Al2ZnSi2 (space group C2/m, monoclinic) / DFT-r2SCAN / net magnetic moment μ: 0.0 μB/atom
Li5Mn2CrTi2O10 (space group C2/m) / r2SCAN+U / net magnetic moment μ: 0.0 μB/atom